Na3CrCl6 (P-31c, trigonal)
functional: r2SCAN + SOC
total spin magnetisation (μ₀M_spin): 0.14 T

Fe3Ir3Si2 (R3m, rhombohedral)
functional: r2SCAN + SOC
total spin magnetisation (μ₀M_spin): 1.20 T

kappa-Co3AlC (Pm-3m, cubic)
functional: r2SCAN + SOC
total spin magnetisation (μ₀M_spin): 0.65 T

V4Fe (C2/m, monoclinic)
functional: r2SCAN + SOC
total spin magnetisation (μ₀M_spin): 0.08 T

Ni5PdGa2 (Pbam)
functional: r2SCAN + SOC
total spin magnetisation (μ₀M_spin): 0.24 T

YCrWO6 (P-31c, trigonal)
functional: r2SCAN + SOC
total spin magnetisation (μ₀M_spin): 0.32 T

Mn3PdPt4 (Cmmm)
functional: r2SCAN + SOC
total spin magnetisation (μ₀M_spin): 0.41 T

MnNi2Cu (P4/mmm)
functional: r2SCAN + SOC
total spin magnetisation (μ₀M_spin): 1.23 T